r2SCAN meta-GGA predicts that W (Fd-3m) has a volume of the unit cell (24 atoms) of 398.6 Å³ and a volume per atom of 16.61 Å³.